Calculated properties

r²SCAN+rVV10 run on CH6N5NaO3 (space group C2/c) finished: minimum O–H interatomic distance = 0.97 Å, minimum N–H interatomic distance = 1.02 Å, dNN(N–N) = 1.30 Å, minimum O–N interatomic distance = 1.32 Å, minimum C–N interatomic distance = 1.33 Å, minimum Na–O interatomic distance = 2.32 Å